According to DFT-HSE06, tetragonal Ta-Cr-Os compound Ta₂CrOs (P4/mmm) has a C13 of 155.0 GPa, a C33 of 538.1 GPa, a C44 of 104.5 GPa, a Poisson's ratio from the Hill-averaged bulk and shear moduli of 0.290, a longitudinal wave velocity of the polycrystalline aggregate of 5.308 km/s and a transverse acoustic velocity vT in polycrystalline form of 2.889 km/s.
At the DFT-r2SCAN level, rhombohedral Ta-Cr-Fe compound Ta₂Cr₃Fe (R-3m) shows a net spin moment of 0.56 Bohr magnetons per atom.
According to DFT-r2SCAN, the (110) facet of cubic Ti-Ta-Nb-Ir compound TiTaNbIr (F-43m) (13.4 Å slab) has an E_surf of 2.51 J m-2.
According to DFT-r2SCAN, 3C-SiC(110) covered by TiNi₃ has an interfacial energy of 2.05 J m-2.
According to r2SCAN with HSE06 band edges, the amorphous SiO₂/AlN(0001) interface (remark: a learned potential made the glass; this method missed its lab check) has a ΔEv (barrier for holes) of 0.41 eV and an internal photoemission barrier of 6.15 eV.
According to HSE06+SOC, holes in monoclinic La₄N₂Te₂S (C2/m) has a S at carrier concentration 1e+18 cm⁻³ and T = 600 K of 574 μV K⁻¹, a S at carrier concentration 1e+19 cm⁻³ and T = 600 K of 378 μV K⁻¹, a S at carrier concentration 1e+20 cm⁻³ and T = 600 K of 200 μV K⁻¹ and a S at carrier concentration 1e+21 cm⁻³ and T = 600 K of 76 μV K⁻¹.
According to DFT-r2SCAN, rhombohedral BaTcF₆ (barium technetium fluoride) (R-3) has a Tc–F nearest-neighbor distance of 1.94 angstrom and a Ba–F nearest-neighbor distance of 2.80 angstrom.
According to r2SCAN with HSE06 band edges, zinc on the sulfur site in tetragonal Zn₂OS (I-42d) (at the allowed chemical potentials that minimize its formation energy) has an E_form at the VBM (q = +2) of -1.26 eV.